Computed values

compound	symmetry	theory	result
SeIBr2	Imm2	r2SCAN+rVV10	cell volume (8 atoms) 264.8 Å³
Cd3STe2	P3m1, #156	PET-OMAD-S (machine-learned potential)	cell volume 185.2 Å³; number of atoms in the cell 6
Ni4Co4Fe	I4/mmm, #139	r²SCAN	cell volume (Z = 2) 193.3 Å³; volume per atom 10.74 Å³
Pd2OCl2	I41/amd, #141	r2SCAN+rVV10	cell volume (Z = 4) 392.0 Å³